crystal	symmetry	functional	result
TaVCN	R3m	GGA-PBEsol	unit-cell volume (hexagonal axes, Z = 3) 117.6 Å³; volume per atom 9.803 Å³
Sc2Si	P63/mmc	HSE06	unit cell volume (6 atoms) 113.9 Å³
Hf4Se3Te	I4mm	rVV10	unit-cell volume 360.8 Å³; number of formula units Z 2
InLi3	Pm-3m	SevenNet-0 (machine-learned potential)	cell volume V (4 atoms) 74.44 Å³